DFT results

| formula | symmetry | functional | result |
|---|---|---|---|
| triclinic C17H12N2O | P-1 | r2SCAN+rVV10 | conduction-band effective mass 5.40 m0 |
| TlAg6O8(NO3) | Fmm2 | r2SCAN meta-GGA | average volume of thallium atoms by Bader partitioning 15.8 Å3; average volume of silver atoms by Bader partitioning 15.8 Å3; average volume of nitrogen atoms by Bader partitioning 5.9 Å3; average volume of oxygen atoms by Bader partitioning 11.9 Å3 |
| rhombohedral Ni-Pd compound NiPd5 | R32 | r2SCAN meta-GGA | E_hull 58 meV per atom; E_coh per atom 4.15 eV atom⁻¹; ρ_calc 11.31 g/cm3 |
| Cs3Eu2Cl7 | I4/mmm | r2SCAN+rVV10 | net magnetization 1.17 Bohr magnetons per atom |
| orthorhombic Ta-Zn-Al compound TaZnAl | Imma | r2SCAN meta-GGA | bulk modulus K 169 GPa |
| tetragonal SrAc2S2H4 | I4/mmm | HSE06 hybrid DFT | calculated lowest direct band-gap energy E_dir 2.833 eV |
| monoclinic cesium sodium zinc bromide (CsNaZn2Br6) | C2/c | r2SCAN+rVV10 | E_hull 57 meV per atom; E_coh per atom 2.76 eV atom⁻¹; ρ_calc 3.49 g/cm3 |
| tetragonal Nb-Rh-Pt compound Nb4RhPt3 | P4/mmm | r2SCAN meta-GGA | Fermi-level density of states g(E_F) in the presence of SOC 0.65 per eV per atom; atomization energy per atom with SOC 6.40 eV atom⁻¹ |